With r²SCAN+rVV10, we obtain for europium(II) chloride in Pnma a mean Bader charge on europium atoms of 1.60 e and a mean Bader charge on chlorine atoms of -0.80 e. Calculations on Ca₃Au₂Sn in P4/mmm with r²SCAN yield a mean Bader charge on calcium atoms of 1.37 e, a mean Bader charge on gold atoms of -1.41 e and a mean Bader charge on tin atoms of -1.29 e. Calculations on AgTeS in P1 with r²SCAN+rVV10 yield a mean Bader charge on silver atoms of 0.33 e, a mean Bader charge on tellurium atoms of 0.36 e and a mean Bader charge on sulfur atoms of -0.69 e. With r²SCAN+rVV10, we obtain for Ba3Sn2O7 in Cmmm a mean Bader charge on barium atoms of 1.56 e, a mean Bader charge on tin atoms of 2.55 e and a mean Bader charge on oxygen atoms of -1.40 e. Calculations on Cs2K5O2Br3 in I4/mmm with r²SCAN+rVV10 yield a mean Bader charge on cesium atoms of 0.78 e, a mean Bader charge on potassium atoms of 0.80 e, a mean Bader charge on oxygen atoms of -1.50 e and a mean Bader charge on bromine atoms of -0.84 e. Calculations on MnPt₂Sn₄ in R3̄m with r²SCAN yield a mean Bader charge on manganese atoms of 0.69 e, a mean Bader charge on platinum atoms of -1.35 e and a mean Bader charge on tin atoms of 0.50 e. With r²SCAN, we obtain for SrScO(AsO4) in C2/c a mean Bader charge on strontium atoms of 1.66 e, a mean Bader charge on scandium atoms of 2.13 e, a mean Bader charge on arsenic atoms of 2.82 e and a mean Bader charge on oxygen atoms of -1.32 e. Calculations on ordered Ba₀.₅Ca₀.₅SnCl₄ in P1̄ with r²SCAN+rVV10 yield a mean Bader charge on barium atoms of 1.63 e, a mean Bader charge on calcium atoms of 1.61 e, a mean Bader charge on tin atoms of 1.35 e and a mean Bader charge on chlorine atoms of -0.74 e. With r²SCAN, we obtain for Mg₂RhPt₅ in Pbam a mean Bader charge on magnesium atoms of 1.66 e, a mean Bader charge on rhodium atoms of -0.23 e and a mean Bader charge on platinum atoms of -0.62 e. With r²SCAN, we obtain for Y5In2O in Pnma a mean Bader charge on yttrium atoms of 1.22 e, a mean Bader charge on indium atoms of -2.27 e and a mean Bader charge on oxygen atoms of -1.57 e. Calculations on SrY₂GeN₄ in Cmcm with r²SCAN yield a mean Bader charge on strontium atoms of 1.51 e, a mean Bader charge on yttrium atoms of 2.01 e, a mean Bader charge on germanium atoms of 1.80 e and a mean Bader charge on nitrogen atoms of -1.83 e. With r²SCAN, we obtain for Sr₂AuIn in P4/mmm a mean Bader charge on strontium atoms of 1.31 e, a mean Bader charge on gold atoms of -1.43 e and a mean Bader charge on indium atoms of -1.20 e. Calculations on Zr4AuZn3 in Pmm2 with r²SCAN yield a mean Bader charge on zirconium atoms of 1.21 e, a mean Bader charge on gold atoms of -1.75 e and a mean Bader charge on zinc atoms of -1.03 e. Calculations on Y₄Mg₃Al in R3̄m with r²SCAN yield a mean Bader charge on yttrium atoms of 1.13 e, a mean Bader charge on magnesium atoms of -0.66 e and a mean Bader charge on aluminum atoms of -2.56 e. Calculations on Cs₄Cu₆S₅ in P31m with r²SCAN+rVV10 yield a mean Bader charge on cesium atoms of 0.80 e, a mean Bader charge on copper atoms of 0.28 e and a mean Bader charge on sulfur atoms of -0.98 e. Calculations on ZrSnGe2O7 in C2 with r²SCAN yield a mean Bader charge on zirconium atoms of 2.72 e, a mean Bader charge on tin atoms of 1.53 e, a mean Bader charge on germanium atoms of 2.51 e and a mean Bader charge on oxygen atoms of -1.32 e. Calculations on Sr₄IrGa in C2/c with r²SCAN yield a mean Bader charge on strontium atoms of 1.14 e, a mean Bader charge on iridium atoms of -2.06 e and a mean Bader charge on gallium atoms of -2.50 e. With r²SCAN, we obtain for NbRhB3 in Cmcm a mean Bader charge on niobium atoms of 1.48 e, a mean Bader charge on rhodium atoms of -0.09 e and a mean Bader charge on boron atoms of -0.46 e. With r²SCAN, we obtain for NiCu₃Al₆ in P3m1 a mean Bader charge on nickel atoms of -2.99 e, a mean Bader charge on copper atoms of -2.14 e and a mean Bader charge on aluminum atoms of 1.57 e. With r²SCAN, we obtain for BaZn in Pm3̄m a mean Bader charge on barium atoms of 1.04 e and a mean Bader charge on zinc atoms of -1.04 e. Calculations on ordered Ba₀.₇₅Sr₀.₂₅C₂O₄ in P1 with r²SCAN yield a mean Bader charge on barium atoms of 1.71 e, a mean Bader charge on strontium atoms of 1.72 e, a mean Bader charge on carbon atoms of 1.75 e and a mean Bader charge on oxygen atoms of -1.30 e. Calculations on Li₂Cr₂SnO₆ in Cmce with r²SCAN+U yield a mean Bader charge on lithium atoms of 0.91 e, a mean Bader charge on chromium atoms of 1.82 e, a mean Bader charge on tin atoms of 2.51 e and a mean Bader charge on oxygen atoms of -1.33 e. Calculations on Ca₈AuZn₂ in C2/m with r²SCAN yield a mean Bader charge on calcium atoms of 1.14 e, a mean Bader charge on gold atoms of -3.24 e and a mean Bader charge on zinc atoms of -2.95 e. With r²SCAN, we obtain for NaHI₂O₆ in C2/c a mean Bader charge on sodium atoms of 0.91 e, a mean Bader charge on hydrogen atoms of 0.65 e, a mean Bader charge on iodine atoms of 2.67 e and a mean Bader charge on oxygen atoms of -1.15 e.